[PET-OMat-S (machine-learned potential)] Cd7S5SeTe in #160: volume = 28.0 Å³ per atom
[DFT (r2SCAN)] Ca3Ga3As4 in P21/m: volume = 23.8 Å³ per atom